First-principles data

Calculations on the barium lanthanum telluride BaLa$_5$Te$_8$ [I-4] with r²SCAN+rVV10 yield a unit cell volume of 929.3 Å³, a number of formula units Z of 2 and a volume per atom of 33.19 Å³.